Simulation summary

formula, space group, functional, result
Cs3NbO8, No. 121, hybrid DFT (HSE06), unit cell volume (Z = 2) 470.1 Å³
TaNb3N4, No. 187, MACE-MPA-0 (machine-learned potential), unit cell volume 86.84 Å³; number of formula units Z 1